Calculated properties

Compound  Space group  Theory  Result
F5 Ni3 O1  No. 1  r²SCAN+U  elastic constant C$_{44}$ 44.8 GPa; elastic constant C$_{55}$ 56.2 GPa; elastic constant C$_{66}$ 76.6 GPa; elastic constant C$_{14}$ 8.8 GPa; elastic constant C$_{15}$ -17.6 GPa; elastic constant C$_{16}$ 10.2 GPa
Fe3Co3Ge2  Pmmm  r2SCAN  elastic constant C$_{44}$ 127 GPa; elastic constant C$_{55}$ 137 GPa; elastic constant C$_{66}$ 68.3 GPa
Mg4Pd2Sn3  C2/m  r2SCAN  elastic constant C$_{46}$ -12.4 GPa
Fe1 Zn7  No. 225  r2SCAN  elastic constant C$_{11}$ 137 GPa; elastic constant C$_{12}$ 84.0 GPa; elastic constant C$_{44}$ 50.8 GPa